Computed values

Li5PS (space group P4/mmm)
functional: DFT-LDA
hole effective mass m_h* harmonically averaged over directions: 0.421 m_e

BiSb3Nb4O16 (space group P1)
functional: r2SCAN meta-GGA
hole effective mass m_h* harmonically averaged over directions: 1.675 m_e
max. Γ phonon freq. (computed cell): 899.5 cm^-1
ΔE_mix vs. P-1 BiNbO4 and P-1 SbNbO4: -2.593 meV/atom

KCdInCl6 (space group P312), on the lattice of RbCdInCl6
functional: HSE06 hybrid DFT
remark: doubtful
hole effective mass m_h* harmonically averaged over directions: 6.963 m_e

In2GaAl2N5 (space group R3m)
functional: r2SCAN+SOC
hole effective mass m_h* harmonically averaged over directions: 0.480 m_e

HfGa2F8 (space group C2/m)
functional: MGGAC
hole effective mass m_h* harmonically averaged over directions: 1.864 m_e

C6H8O4 (space group P1)
functional: PBEsol+D3(BJ)
hole effective mass m_h* harmonically averaged over directions: 4.754 m_e

Cu2GaBS4 (space group I-42m)
functional: DFT-LDA
hole effective mass m_h* harmonically averaged over directions: 0.367 m_e

GdTeCl (space group P4/nmm)
functional: r2SCAN meta-GGA
hole effective mass m_h* harmonically averaged over directions: 0.323 m_e
VRH shear modulus G: 32.81 GPa
E_VRH: 84.30 GPa
C11: 96.95 GPa
C12: 54.49 GPa
C13: 40.27 GPa

Tl2HgSe2 (space group Pbam)
functional: DFT (PBEsol)
hole effective mass m_h* harmonically averaged over directions: 0.984 m_e
VRH shear modulus G: 6.76 GPa
E_VRH: 18.12 GPa
Poisson's ratio (Voigt–Reuss–Hill average): 0.341
v_L (polycrystal): 1.787 km/s

CaBAsO5 (space group P3121)
functional: r2SCAN meta-GGA
remark: doubtful
hole effective mass m_h* harmonically averaged over directions: 1.466 m_e

SrTiF6 (space group R-3m)
functional: r2SCAN meta-GGA
hole effective mass m_h* harmonically averaged over directions: 2.826 m_e
VRH shear modulus G: 23.64 GPa
E_VRH: 63.52 GPa
C11: 101.8 GPa
C12: 65.09 GPa

CsScS2 (space group R3m)
functional: HSE06 hybrid DFT
remark: doubtful
hole effective mass m_h* harmonically averaged over directions: 0.580 m_e

CaAgGaTe3 (space group Cm)
functional: DFT-LDA
remark: doubtful: the gap is so narrow that the bands may be inverted
hole effective mass m_h* harmonically averaged over directions: 0.435 m_e

KCdCO3F (space group P-6m2), at 1.5 GPa
functional: r2SCAN meta-GGA
remark: doubtful
hole effective mass m_h* harmonically averaged over directions: 6.060 m_e

K2CaH3F (space group Immm)
functional: DFT-LDA
hole effective mass m_h* harmonically averaged over directions: 1.339 m_e

C2Cl16Si6 (space group P-1), at 3 GPa
functional: r2SCAN+D3(BJ)-ATM
remark: doubtful
hole effective mass m_h* harmonically averaged over directions: 2.637 m_e